DFT results

crystal  symmetry  functional  result
Mn6 Si5  Ibam  r2SCAN meta-GGA  plasma frequency ω_p 2.49 eV; root-mean-square Fermi velocity 3.12 ×10⁵ m/s; figure of merit ρ_0λ 27.8 ×10⁻¹⁶ Ω m²; lowest plasma frequency ω_p 2.35 eV; max. plasma freq. 2.71 eV; best-axis ρλ 22.9 ×10⁻¹⁶ Ω m²
Ag1 Mg1 Zn1  P-6m2  r2SCAN meta-GGA  plasma frequency ω_p 7.56 eV; root-mean-square Fermi velocity 12.1 ×10⁵ m/s; figure of merit ρ_0λ 10.9 ×10⁻¹⁶ Ω m²; lowest plasma frequency ω_p 6.72 eV; max. plasma freq. 7.94 eV; best-axis ρλ 10.0 ×10⁻¹⁶ Ω m²
Bi1 La6 Mg5  Cmmm  r2SCAN meta-GGA  plasma frequency ω_p 1.99 eV; root-mean-square Fermi velocity 2.52 ×10⁵ m/s; figure of merit ρ_0λ 32.6 ×10⁻¹⁶ Ω m²; lowest plasma frequency ω_p 1.86 eV; max. plasma freq. 2.12 eV; best-axis ρλ 28.4 ×10⁻¹⁶ Ω m²
Mn5As4  I4/m  r2SCAN meta-GGA  plasma frequency ω_p 2.46 eV; root-mean-square Fermi velocity 2.86 ×10⁵ m/s; figure of merit ρ_0λ 26.5 ×10⁻¹⁶ Ω m²; lowest plasma frequency ω_p 1.67 eV; max. plasma freq. 3.55 eV; best-axis ρλ 13.8 ×10⁻¹⁶ Ω m²
Hf2 Na3 Pa1 S6  C2/m  r2SCAN meta-GGA  plasma frequency ω_p 1.67 eV; root-mean-square Fermi velocity 2.61 ×10⁵ m/s; figure of merit ρ_0λ 49.6 ×10⁻¹⁶ Ω m²; lowest plasma frequency ω_p 0.68 eV; max. plasma freq. 2.10 eV; best-axis ρλ 33.3 ×10⁻¹⁶ Ω m²
Cu1 Mg2 Zn1  Cmcm  r2SCAN meta-GGA  plasma frequency ω_p 5.87 eV; root-mean-square Fermi velocity 9.73 ×10⁵ m/s; figure of merit ρ_0λ 15.1 ×10⁻¹⁶ Ω m²; lowest plasma frequency ω_p 4.31 eV; max. plasma freq. 7.16 eV; best-axis ρλ 10.9 ×10⁻¹⁶ Ω m²
As1 Nb1 Se5  P21/m  r2SCAN+rVV10  plasma frequency ω_p 1.76 eV; root-mean-square Fermi velocity 3.07 ×10⁵ m/s; figure of merit ρ_0λ 52.2 ×10⁻¹⁶ Ω m²; lowest plasma frequency ω_p 0.80 eV; max. plasma freq. 2.71 eV; best-axis ρλ 23.1 ×10⁻¹⁶ Ω m²
Ge2 Rh3 Sc1  P63/mmc  r2SCAN meta-GGA  plasma frequency ω_p 5.17 eV; root-mean-square Fermi velocity 7.01 ×10⁵ m/s; figure of merit ρ_0λ 13.1 ×10⁻¹⁶ Ω m²; lowest plasma frequency ω_p 3.44 eV; max. plasma freq. 5.85 eV; best-axis ρλ 10.1 ×10⁻¹⁶ Ω m²
Cu1 Zn2  Cmcm  r2SCAN meta-GGA  plasma frequency ω_p 9.05 eV; root-mean-square Fermi velocity 13.0 ×10⁵ m/s; figure of merit ρ_0λ 8.06 ×10⁻¹⁶ Ω m²; lowest plasma frequency ω_p 8.71 eV; max. plasma freq. 9.30 eV; best-axis ρλ 7.78 ×10⁻¹⁶ Ω m²
Ir1 Pd1 Ti2  P4/mmm  r2SCAN meta-GGA  plasma frequency ω_p 4.25 eV; root-mean-square Fermi velocity 3.88 ×10⁵ m/s; figure of merit ρ_0λ 11.6 ×10⁻¹⁶ Ω m²; lowest plasma frequency ω_p 2.35 eV; max. plasma freq. 4.93 eV; best-axis ρλ 8.78 ×10⁻¹⁶ Ω m²
Al7 Ni2 Sc3  R-3m  r2SCAN meta-GGA  plasma frequency ω_p 4.10 eV; root-mean-square Fermi velocity 4.76 ×10⁵ m/s; figure of merit ρ_0λ 14.6 ×10⁻¹⁶ Ω m²; lowest plasma frequency ω_p 2.94 eV; max. plasma freq. 4.57 eV; best-axis ρλ 11.8 ×10⁻¹⁶ Ω m²
B7 Mo1 Sc3  Cmcm  r2SCAN meta-GGA  plasma frequency ω_p 1.79 eV; root-mean-square Fermi velocity 3.05 ×10⁵ m/s; figure of merit ρ_0λ 50.8 ×10⁻¹⁶ Ω m²; lowest plasma frequency ω_p 1.51 eV; max. plasma freq. 2.13 eV; best-axis ρλ 37.7 ×10⁻¹⁶ Ω m²
Fe1 Pt2 V2  C2/m  r2SCAN meta-GGA  plasma frequency ω_p 3.71 eV; root-mean-square Fermi velocity 2.89 ×10⁵ m/s; figure of merit ρ_0λ 11.6 ×10⁻¹⁶ Ω m²; lowest plasma frequency ω_p 3.43 eV; max. plasma freq. 4.05 eV; best-axis ρλ 10.0 ×10⁻¹⁶ Ω m²
Cu1 Sr4  Pm-3m  r2SCAN meta-GGA  plasma frequency ω_p 3.12 eV; root-mean-square Fermi velocity 4.71 ×10⁵ m/s; figure of merit ρ_0λ 25.4 ×10⁻¹⁶ Ω m²; charge-current spin polarization P_j 9 %
Co2 Ni5  C2/c  r2SCAN meta-GGA  plasma frequency ω_p 5.85 eV; root-mean-square Fermi velocity 3.55 ×10⁵ m/s; figure of merit ρ_0λ 8.65 ×10⁻¹⁶ Ω m²; lowest plasma frequency ω_p 5.58 eV; max. plasma freq. 6.05 eV; best-axis ρλ 7.97 ×10⁻¹⁶ Ω m²
Hf1 In5 Zr6  P2/m  r2SCAN meta-GGA  plasma frequency ω_p 2.23 eV; root-mean-square Fermi velocity 2.27 ×10⁵ m/s; figure of merit ρ_0λ 24.0 ×10⁻¹⁶ Ω m²; lowest plasma frequency ω_p 1.99 eV; max. plasma freq. 2.51 eV; best-axis ρλ 20.8 ×10⁻¹⁶ Ω m²
La3 Ru2 Sn3  C2/m  r2SCAN meta-GGA  plasma frequency ω_p 2.86 eV; root-mean-square Fermi velocity 3.73 ×10⁵ m/s; figure of merit ρ_0λ 24.1 ×10⁻¹⁶ Ω m²; lowest plasma frequency ω_p 2.32 eV; max. plasma freq. 3.17 eV; best-axis ρλ 19.9 ×10⁻¹⁶ Ω m²
B4 Co2 La2 Rh3  Fmmm  r2SCAN meta-GGA  plasma frequency ω_p 2.67 eV; root-mean-square Fermi velocity 3.14 ×10⁵ m/s; figure of merit ρ_0λ 23.3 ×10⁻¹⁶ Ω m²; lowest plasma frequency ω_p 1.75 eV; max. plasma freq. 3.67 eV; best-axis ρλ 13.3 ×10⁻¹⁶ Ω m²
Ba2 Ge1 In7  P-4m2  r2SCAN meta-GGA  plasma frequency ω_p 3.62 eV; root-mean-square Fermi velocity 8.47 ×10⁵ m/s; figure of merit ρ_0λ 35.3 ×10⁻¹⁶ Ω m²; lowest plasma frequency ω_p 1.54 eV; max. plasma freq. 4.30 eV; best-axis ρλ 25.7 ×10⁻¹⁶ Ω m²
Al1 In5  I4/mcm  r2SCAN meta-GGA  plasma frequency ω_p 7.11 eV; root-mean-square Fermi velocity 10.6 ×10⁵ m/s; figure of merit ρ_0λ 10.9 ×10⁻¹⁶ Ω m²; lowest plasma frequency ω_p 6.61 eV; max. plasma freq. 8.01 eV; best-axis ρλ 9.18 ×10⁻¹⁶ Ω m²
NiPt2O2(AsO4)  C2/c  r2SCAN+U  plasma frequency ω_p 0.54 eV; root-mean-square Fermi velocity 1.22 ×10⁵ m/s; figure of merit ρ_0λ 219 ×10⁻¹⁶ Ω m²; lowest plasma frequency ω_p 0.43 eV; max. plasma freq. 0.68 eV; best-axis ρλ 147 ×10⁻¹⁶ Ω m²
Au1 Ge1 Se1  Pca21  r2SCAN meta-GGA  plasma frequency ω_p 3.33 eV; root-mean-square Fermi velocity 4.20 ×10⁵ m/s; figure of merit ρ_0λ 21.8 ×10⁻¹⁶ Ω m²; lowest plasma frequency ω_p 2.86 eV; max. plasma freq. 3.80 eV; best-axis ρλ 17.8 ×10⁻¹⁶ Ω m²
BaGaSbF  P4/nmm  r2SCAN+rVV10  plasma frequency ω_p 4.40 eV; root-mean-square Fermi velocity 10.5 ×10⁵ m/s; figure of merit ρ_0λ 28.6 ×10⁻¹⁶ Ω m²; lowest plasma frequency ω_p 1.16 eV; max. plasma freq. 5.33 eV; best-axis ρλ 20.1 ×10⁻¹⁶ Ω m²
Au1 Sb1  Fm-3m  r2SCAN meta-GGA  plasma frequency ω_p 9.98 eV; root-mean-square Fermi velocity 13.8 ×10⁵ m/s; figure of merit ρ_0λ 7.01 ×10⁻¹⁶ Ω m²
C2 Cr3 Ga2 Mo1  P3m1  r2SCAN meta-GGA  plasma frequency ω_p 2.26 eV; root-mean-square Fermi velocity 3.30 ×10⁵ m/s; figure of merit ρ_0λ 35.1 ×10⁻¹⁶ Ω m²; lowest plasma frequency ω_p 1.02 eV; max. plasma freq. 2.67 eV; best-axis ρλ 25.5 ×10⁻¹⁶ Ω m²
Ca2 N4 Pu1 Ti1  P2/m  r2SCAN meta-GGA  plasma frequency ω_p 0.69 eV; root-mean-square Fermi velocity 2.21 ×10⁵ m/s; figure of merit ρ_0λ 258 ×10⁻¹⁶ Ω m²; lowest plasma frequency ω_p 0.46 eV; max. plasma freq. 0.94 eV; best-axis ρλ 144 ×10⁻¹⁶ Ω m²
Mn1 Pd7 Te2  I4/mmm  r2SCAN meta-GGA  plasma frequency ω_p 3.63 eV; root-mean-square Fermi velocity 4.11 ×10⁵ m/s; figure of merit ρ_0λ 17.7 ×10⁻¹⁶ Ω m²; lowest plasma frequency ω_p 3.46 eV; max. plasma freq. 3.95 eV; best-axis ρλ 17.6 ×10⁻¹⁶ Ω m²
Se3 Y1 Zr1  C2  r2SCAN+rVV10  plasma frequency ω_p 3.10 eV; root-mean-square Fermi velocity 4.49 ×10⁵ m/s; figure of merit ρ_0λ 24.0 ×10⁻¹⁶ Ω m²; lowest plasma frequency ω_p 2.12 eV; max. plasma freq. 3.54 eV; best-axis ρλ 19.0 ×10⁻¹⁶ Ω m²
Hf1 Ni2 Si1  P63/mmc  r2SCAN meta-GGA  plasma frequency ω_p 3.76 eV; root-mean-square Fermi velocity 3.25 ×10⁵ m/s; figure of merit ρ_0λ 14.1 ×10⁻¹⁶ Ω m²; lowest plasma frequency ω_p 2.42 eV; max. plasma freq. 4.27 eV; best-axis ρλ 12.0 ×10⁻¹⁶ Ω m²
Ba1 Ca2 Ga2 Mg2  R-3m  r2SCAN meta-GGA  plasma frequency ω_p 1.98 eV; root-mean-square Fermi velocity 3.55 ×10⁵ m/s; figure of merit ρ_0λ 49.7 ×10⁻¹⁶ Ω m²; lowest plasma frequency ω_p 1.79 eV; max. plasma freq. 2.07 eV; best-axis ρλ 44.3 ×10⁻¹⁶ Ω m²
Ca1 Cu1 Ga4 Ni2  R-3m  r2SCAN meta-GGA  plasma frequency ω_p 5.76 eV; root-mean-square Fermi velocity 7.24 ×10⁵ m/s; figure of merit ρ_0λ 11.3 ×10⁻¹⁶ Ω m²; lowest plasma frequency ω_p 3.14 eV; max. plasma freq. 6.69 eV; best-axis ρλ 8.65 ×10⁻¹⁶ Ω m²
Fe1 Pt8 V2  C2/m  r2SCAN meta-GGA  plasma frequency ω_p 3.22 eV; root-mean-square Fermi velocity 2.70 ×10⁵ m/s; figure of merit ρ_0λ 14.3 ×10⁻¹⁶ Ω m²; lowest plasma frequency ω_p 2.69 eV; max. plasma freq. 3.59 eV; best-axis ρλ 11.4 ×10⁻¹⁶ Ω m²